Computed values

crystal	space group	functional	volume of the conventional unit cell [Å³]	number of formula units Z
CeBC	I4mm, #107	PBEsol	91.11	2